Computed values

Q: What does DFT (r2SCAN) give for cubic N8Ti7V (space group Fm-3m)?
A: The elastic modulus c11 is 609 GPa, the elastic modulus c12 is 131 GPa and the elastic modulus c44 is 179 GPa.

Task: estimate the r²SCAN+U result for CsNpPuCl6 (space group P-31c).
Answer: energy above the convex hull 44 meV per atom and crystal density 3.88 g/cm³

Task: estimate the DFT (r2SCAN) result for orthorhombic Ag2Cl4CuLi (space group Pmn2_1).
Answer: principal component of the electric field gradient at the lithium site 0.012 ×10²¹ V/m², asymmetry parameter η of the Li EFG tensor 0.00, Li NQCC (absolute value) 0.012 MHz, highest-frequency Li NQR line 0.006 MHz, principal component of the electric field gradient at the silver site -3.05 ×10²¹ V/m² and asymmetry parameter η of the Ag EFG tensor 0.62

Task: estimate the DFT (r2SCAN) result for CoAg2Cu (space group P4/mmm).
Answer: enthalpy of formation 0.3 eV per atom

Q: What does DFT-PBEsol give for tetragonal BeMgP4Si2 (space group I-4) (remark: doubtful)?
A: The mean electronic dielectric constant ε∞ is 9.523 and the n∞ (orientational average) is 3.086.

Q: What does hybrid DFT (HSE06) give for interstitial fluorine in amorphous zirconium-aluminum-oxygen (18.2 at.% Zr, 18.2 at.% Al and 63.6 at.% O) (remark: this method failed its lab check; a learned potential made the glass)?
A: The site-to-site standard deviation of the ε(0/-1) transition level relative to the valence band maximum is 0.17 eV.

Task: estimate the r²SCAN+SOC result for orthorhombic AuEuMg2 (space group Cmcm).
Answer: net spin moment 1.8 μ_B/atom

Task: estimate the DFT (r2SCAN) result for Hf3GaC (space group Pm-3m).
Answer: bulk modulus 156 GPa

Q: What does r²SCAN+rVV10 give for orthorhombic BaInNaS3 (space group Cmcm)?
A: The average electron effective mass is 0.45 m₀.

Task: estimate the DFT (r2SCAN) result for orthorhombic Al6Ru (space group Cmcm).
Answer: real permittivity ε′ at 633 nm 8.4 and imaginary part of the dielectric constant at a wavelength of 633 nm 35

Task: estimate the DFT (r2SCAN) result for tetragonal Ca2Ge3PdPt4 (space group P-4m2).
Answer: crystal density 10.6 g/cm³

Task: estimate the r²SCAN+U and HSE06 result for orthorhombic LiO5V2 (space group Pmn2_1).
Answer: low-frequency dielectric constant 12

Task: estimate the r²SCAN+U result for monoclinic F8V2Zr (space group C2/m).
Answer: electron m* (∥ c) 2.2 m₀ and b-axis electron effective mass 5.5 m₀

Q: What does DFT (r2SCAN) give for orthorhombic IrNi3Zn4 (space group Pmmm)?
A: The N(EF) including spin-orbit coupling is 0.28 per eV per atom and the E_coh with spin-orbit coupling is 3.49 eV per atom.

Q: What does DFT (r2SCAN) give for monoclinic RbH2PO4·H2O (space group P2_1/c)?
A: The shear modulus μ is 12.8 GPa, the elastic modulus (E) is 31.8 GPa, the transverse contraction ratio is 0.24, the crystal density is 2.62 g/cm³, the inverse volume compressibility is 20.4 GPa and the universal anisotropy index A^U is 0.98.

Task: estimate the DFT (r2SCAN) result for rhombohedral Al4Ge2LaNi (space group R-3m) ((0001) in-plane biaxial strain of +2%).
Answer: unit-cell edge length a 4.205 Å, c-axis length 31.44 Å, crystal density 4.665 g/cm³, average nearest-neighbor distance ⟨dNN⟩ 2.557 Å, shortest center-to-vertex distance in the Ge coordination polyhedron 2.610 Å and d_max from Ge to its first coordination shell 3.087 Å

Q: What does DFT (r2SCAN) give for the (100) surface of Mo2CrB2 (space group P4/mbm) (ending in half a plane of Cr over B)?
A: The magnetic moment within the atomic spheres of the uppermost Cr atoms is 3.35 μ_B.

Q: What does DFT (r2SCAN) give for cubic Hf3In (space group Pm-3m)?
A: The Hf 5d PDOS at EF (states/eV/Hf atom) is 0.80, the In 5s PDOS at EF (states/eV/In atom) is 0.017 and the In 5p PDOS at EF (states/eV/In atom) is 0.22.

Task: estimate the r²SCAN+rVV10 result for Y2Se3 (space group P21/m).
Answer: Y–Se nearest-neighbor distance 2.74 Å

Q: What does r²SCAN+U give for rhombohedral F12K2NaV3 (space group R-3)?
A: The density of states effective mass for electrons is 15 m₀, the conduction-band effective DOS at 300 K is 1.5e+21 cm^-3, the energy offset of the next same-spin conduction band is 0.01 eV, the separation between the spin-up and spin-down conduction band minima is 1.22 eV, the valence-band density-of-states effective mass is 26 m₀ and the effective valence band density of states (300 K) is 3.2e+21 cm^-3.

Task: estimate the r²SCAN+rVV10 result for HoErGeBr2 (space group P3m1).
Answer: energy spacing of the two uppermost valence bands 0.00 eV

Q: What does DFT (r2SCAN) give for monoclinic Ag2Al2Zn7 (space group C2/m)?
A: The unscreened Drude plasma energy is 6.23 eV, the lowest of the three principal unscreened plasma energies is 5.57 eV, the energy of the lowest plasmon mode is 12.33 eV, the −ε′/ε″ (633 nm) is 0.66, the solar absorptance of an opaque sample is 24 % and the luminous transmittance of a 10 nm thick film is 11 %.

Q: What does r²SCAN + spin-orbit coupling give for electron carriers in cubic GaIn3O6 (space group Ia-3)?
A: The thermopower at 600 K for a doping level of 1e+18 cm⁻³ is -385 μV K⁻¹, the thermopower at 600 K for a doping level of 1e+19 cm⁻³ is -197 μV K⁻¹ and the thermopower at 600 K for a doping level of 1e+20 cm⁻³ is -63 μV K⁻¹.

Task: estimate the r²SCAN+rVV10 with HSE06 band edges result for a sulfur vacancy in hexagonal S2Se4W3 (space group P-6m2) (at the chemical potential limit most favorable to the defect) (remark: further charges may be stable; The perfect crystal gains by a distortion that a defect or a carrier set off in another calculation, so it is probably unstable at 0 K, and these numbers are for the undistorted form).
Answer: defect formation enthalpy with the Fermi energy at midgap 2.34 eV

Task: estimate the r²SCAN + spin-orbit coupling result for monoclinic P3RhSi3 (space group P2_1).
Answer: undoped electrical conductivity over relaxation time at 900 K 0.0027 ×10¹⁸ per Ω m s

Task: estimate the r²SCAN and HSE06 result for monoclinic BaIrO5Zn (space group C2/c).
Answer: low-frequency dielectric constant 22

Q: What does r²SCAN+U give for hexagonal Mo3O8Zn2 (space group P6_3mc) (temp. 600 K)?
A: The cubic force at classical thermal amplitudes (% of harmonic) is 18, the four-phonon scattering as a percentage of all scattering of heat-carrying phonons is 8 and the percentage contribution of tunneling to thermal conductivity is 11.

Task: estimate the DFT (r2SCAN) result for orthorhombic CaLa2Pt (space group Cmcm).
Answer: worst-axis ρ0λ 32.1 ×10⁻¹⁶ Ω m²

Task: estimate the DFT (r2SCAN) result for Al8SiO14 (space group Pmc21).
Answer: largest longitudinal component of the piezoelectric stress tensor in any direction 0.18 C/m², largest longitudinal piezoelectric charge coefficient 1.1 pC/N, maximum piezoelectric strain constant in shear 2.4 pC/N, magnitude of dh 0.2 pC/N, maximum longitudinal g coefficient 19.3 mV m/N and maximum k_t² 0.2 %

Task: estimate the DFT (r2SCAN) result for orthorhombic FeRuY (space group Imma).
Answer: plasma energy 3.74 eV, RMS Fermi velocity 3.58 ×10⁵ m/s, ρλ 13.6 ×10⁻¹⁶ Ω m², minimum unscreened plasma frequency 3.30 eV, maximum plasma frequency 4.47 eV and ρ × λ (best axis) 10.5 ×10⁻¹⁶ Ω m²

Task: estimate the HSE06 with r²SCAN's spin-orbit shift result for a bilayer with MoSTe on top of MoTeSe.
Answer: calculated band gap Eg of the bottom layer 1.592 eV and calculated band gap Eg of the top layer 1.490 eV

Q: What does r²SCAN+rVV10 give for TlNiS (space group P4/nmm)?
A: The crystal density is 8.42 g/cm³, the decomposition energy (negative if stable) is 101 meV per atom, the cohesive energy per atom is 3.75 eV per atom and the DOS(EF) is 0.75 per eV per atom.